First-principles data

According to PET-OMat-S (machine-learned potential), CoCuAl2 in Fm-3m has a unit cell volume of 198.4 Å³, a number of formula units Z of 4 and a volume per atom of 12.40 Å³.